First-principles data

Task: estimate the r2SCAN+U result for Ti₂O₂F [C2/c].
Answer: calculated lowest direct bandgap 1.24 eV